Computed values

When CaRh2Sn [P4/mmm] is calculated with r²SCAN, the atomic volume is 17 Å3/atom.